r2SCAN with HSE06 band edges run on SrCa5S6 (space group C2/m, monoclinic), missing Sr atom (v(Sr)), under the most favorable growth conditions for the defect finished: formation energy with Fermi level at valence band top (charge +4) = 1.83 eV, formation energy with Fermi level at valence band top (charge +3) = 1.81 eV, formation energy with Fermi level at valence band top (charge +2) = 1.64 eV, formation energy with Fermi level at valence band top (charge +1) = 2.61 eV, formation energy with Fermi level at valence band top (charge 0) = 3.28 eV, formation energy with Fermi level at valence band top (charge -1) = 3.53 eV
HSE06 run on Ba3MgGeN4 (space group Pnna), (011) surface, ending in half a plane of MgN2 over Ba, from the bulk band edges finished: surface electron affinity = 0.57 eV
HSE06 run on Sr2ZnO2Cl2 (space group C2/m, monoclinic) finished: computed smallest direct gap = 5.658 eV
r2SCAN run on La7Cu6RhO21 (space group P-1, triclinic) finished: formation energy = -2.28 eV/atom
r2SCAN+rVV10 run on Ag3GaI4 (space group P63mc) finished: volume = 36.7 Å³/atom
PBEsol+U run on NbVO4 (space group I41md, tetragonal) finished: electronic permittivity = 7.93, ionic permittivity = 119, refractive index = 2.82, birefringence = 0.089, reflectance below the gap = 0.226, electronic polarisability = 11.0 Å³ per formula unit
PBEsol run on ordered Ta0.5Nb0.5P (space group Pmm2, orthorhombic) finished: lowest optical phonon at the zone centre (negative if imaginary) = 83.06 cm⁻¹
r2SCAN + SOC run on InCrF6 (space group R-3, rhombohedral) finished: orbital moments (spins along c, Cr) = -0.028 μB, orbital moments (spins along a, Cr) = -0.028 μB